{"formula": "MgSiN2", "sg": "Cm", "xc": "r2SCAN", "cell volume V (Z = 4) [Å³]": 169.7, "volume per atom [Å³]": 10.61}
{"formula": "MnCo7", "sg": "P4/mmm", "xc": "r2SCAN", "cell volume V (16 atoms) [Å³]": 178.2}
{"formula": "B2 IrAl", "sg": "Pm-3m", "xc": "MACE-MPA-0 (machine-learned potential)", "cell volume V [Å³]": 27.26, "number of formula units Z": 1}
{"formula": "DyFeB4", "sg": "P2/m", "xc": "r2SCAN", "cell volume V [Å³]": 343.1, "number of atoms in the cell": 36}
{"formula": "AlB2-type ZrB2", "sg": "P6/mmm", "xc": "PBE", "cell volume V [Å³]": 30.87, "number of atoms in the cell": 3}
{"formula": "LiCuSb2Te4", "sg": "R3m", "xc": "r2SCAN", "cell volume V (hexagonal axes) [Å³]": 692.2, "number of atoms in the cell": 24, "volume per atom [Å³]": 28.84}
{"formula": "TiMo4", "sg": "I4/m", "xc": "PBEsol", "cell volume V [Å³]": 152.7, "number of atoms in the cell": 10, "volume per atom [Å³]": 15.27}
{"formula": "Ga2B2As3Sb", "sg": "Cm", "xc": "r2SCAN", "cell volume V [Å³]": 305.8, "number of formula units Z": 2, "volume per atom [Å³]": 19.11}
{"formula": "alpha-Ga2O3", "xc": "LDA", "cell volume V (hexagonal axes, 30 atoms) [Å³]": 287.1}
{"formula": "hcp Au", "sg": "P63/mmc", "xc": "BLYP", "cell volume V [Å³]": 39.15, "number of atoms in the cell": 2}
{"formula": "Y3N2F2", "sg": "Cmcm", "xc": "r2SCAN+D4", "cell volume V (28 atoms) [Å³]": 423.1, "volume per atom [Å³]": 15.11}
{"formula": "Cr3W6Re2", "sg": "C2/m", "xc": "PBEsol", "cell volume V (Z = 2) [Å³]": 317.1}